Computed values

Task: estimate the DFT-r2SCAN result for BaCrS$_2$ (No. 129).
Answer: magnetization M 0.00 μ_B/atom

Task: estimate the HSE06+SOC result for p-type carriers in Sc$_2$Te$_3$ (No. 70).
Answer: peak τ-scaled power factor σS²/τ at 300 K 3.7 ×10¹⁰ W/(m K² s), peak τ-scaled power factor σS²/τ at 600 K 9.7 ×10¹⁰ W/(m K² s) and peak τ-scaled power factor σS²/τ at 900 K 17 ×10¹⁰ W/(m K² s)

Task: estimate the r2SCAN+U result for Li$_2$CaNiF$_6$ (No. 146).
Answer: abs(C$_Q$) for Ni 0.264 MHz and highest NQR transition frequency for Ni 0.132 MHz

Q: What does DFT-r2SCAN give for Mg3In4Sn2 (C2/c)?
A: The total DOS at the Fermi energy calculated with SOC is 0.38 per eV per atom.

Task: estimate the r2SCAN+rVV10 result for Ag$_2$F(10$\bar{1}$0) (P$\bar{3}$m1) on top of GeTe(100) (Fm$\bar{3}$m).
Answer: minimum interfacial distance 1.92 angstrom and interfacial dipole 0.507 eV

Q: What does DFT-r2SCAN give for Ti$_4$AlC$_3$ (No. 194)?
A: The rms Fermi velocity is 4.35 10⁵ m/s, the plasma frequency for light polarized along a is 3.49 eV, the plasma frequency along the b axis is 3.49 eV and the ω$_p$ (E ∥ c) is 1.74 eV.

Task: estimate the DFT-r2SCAN result for NbRhPt$_2$ (No. 123).
Answer: reflectivity at 450 nm 62 %, reflectivity at 550 nm 61 %, reflectivity at 633 nm 62 % and reflectivity at 650 nm 63 %

Q: What does DFT-r2SCAN give for MgMoBr6 (R-3)?
A: The theoretical band-gap energy is 0.00 eV.